Within Ziman's formula (on r2SCAN's electron-phonon coupling, with PBEsol's spin-orbit correction), tetragonal tungsten molybdenum silicide (WMoSi₄) (P4/mmm, No. 123) is found to have a temperature coefficient of the phonon-limited resistivity at room temperature (r2SCAN, with any spin-orbit correction) of 0.421 % per K.